{"compound": "intermetallic YMgIr₂Ga₂", "space_group": "P3̄m1, no. 164", "method": "r2SCAN", "remark": "metallic, and in good metals electrons carry most of the heat", "electron thermal conductivity k_e at 300 K (WF law) [W/m·K]": 34, "ratio of bulk modulus to shear modulus": 1.98, "longitudinal elastic wave velocity (v_l) [km/s]": 4.49, "v_t [km/s]": 2.47, "mean sound velocity v_m [km/s]": 2.75, "Debye temperature [K]": 315, "minimum lattice thermal conductivity κ_min [W/m·K]": 0.78}
{"compound": "Hf4AlC2", "space_group": "Cmcm", "method": "r2SCAN", "remark": "metallic, and in good metals electrons carry most of the heat", "electron thermal conductivity k_e at 300 K (WF law) [W/m·K]": 22, "ratio of bulk modulus to shear modulus": 1.47, "longitudinal elastic wave velocity (v_l) [km/s]": 5.31, "v_t [km/s]": 3.17, "mean sound velocity v_m [km/s]": 3.51, "Debye temperature [K]": 415, "minimum lattice thermal conductivity κ_min [W/m·K]": 1.0}
{"compound": "Pd2In3", "space_group": "P-3m1", "system": "at 300 K", "method": "r2SCAN", "remark": "metallic, and in good metals electrons carry most of the heat; the lattice part leaves out scattering by electrons, so may be too high", "electron thermal conductivity k_e at 300 K (WF law) [W/m·K]": 84, "κ_L [W/m·K]": 2.3, "lattice thermal conductivity without isotope scattering [W/m·K]": 2.3, "polycrystalline lattice thermal conductivity (100 nm grain size) [W/m·K]": 1.7, "lattice thermal diffusivity α_L [mm²/s]": 1.1, "isochoric heat capacity Cv [MJ/(m³ K)]": 2.02, "heat-capacity-weighted anharmonic linewidth (% of frequency)": 3.3}
{"compound": "intermetallic Li₂AgPb", "space_group": "F4̄3m, no. 216", "method": "r2SCAN", "remark": "metallic, and in good metals electrons carry most of the heat", "electron thermal conductivity k_e at 300 K (WF law) [W/m·K]": 59, "ratio of bulk modulus to shear modulus": 2.44, "longitudinal elastic wave velocity (v_l) [km/s]": 3.09, "v_t [km/s]": 1.59, "mean sound velocity v_m [km/s]": 1.78, "Debye temperature [K]": 200, "minimum lattice thermal conductivity κ_min [W/m·K]": 0.49}
{"compound": "La2Ni3Ge", "space_group": "P-6m2", "method": "r2SCAN", "remark": "metallic, and in good metals electrons carry most of the heat", "electron thermal conductivity k_e at 300 K (WF law) [W/m·K]": 19, "ratio of bulk modulus to shear modulus": 3.10, "longitudinal elastic wave velocity (v_l) [km/s]": 4.26, "v_t [km/s]": 2.02, "mean sound velocity v_m [km/s]": 2.27, "Debye temperature [K]": 249, "minimum lattice thermal conductivity κ_min [W/m·K]": 0.62}
{"compound": "intermetallic Cu₃Al", "space_group": "I4/mmm, no. 139", "method": "r2SCAN", "remark": "metallic, and in good metals electrons carry most of the heat", "electron thermal conductivity k_e at 300 K (WF law) [W/m·K]": 160, "ratio of bulk modulus to shear modulus": 3.59, "longitudinal elastic wave velocity (v_l) [km/s]": 5.26, "v_t [km/s]": 2.37, "mean sound velocity v_m [km/s]": 2.67, "Debye temperature [K]": 347, "minimum lattice thermal conductivity κ_min [W/m·K]": 1.1}
{"compound": "holmium palladium germanide HoPd₂Ge₂", "space_group": "I4/mmm, no. 139", "method": "r2SCAN", "remark": "metallic, and in good metals electrons carry most of the heat", "electron thermal conductivity k_e at 300 K (WF law) [W/m·K]": 34, "ratio of bulk modulus to shear modulus": 3.34, "longitudinal elastic wave velocity (v_l) [km/s]": 4.28, "v_t [km/s]": 1.98, "mean sound velocity v_m [km/s]": 2.23, "Debye temperature [K]": 253, "minimum lattice thermal conductivity κ_min [W/m·K]": 0.67}
{"compound": "intermetallic BaPdInSn", "space_group": "R3m, no. 160", "method": "r2SCAN", "remark": "metallic, and in good metals electrons carry most of the heat", "electron thermal conductivity k_e at 300 K (WF law) [W/m·K]": 20, "ratio of bulk modulus to shear modulus": 2.35, "longitudinal elastic wave velocity (v_l) [km/s]": 3.41, "v_t [km/s]": 1.77, "mean sound velocity v_m [km/s]": 1.99, "Debye temperature [K]": 191, "minimum lattice thermal conductivity κ_min [W/m·K]": 0.41}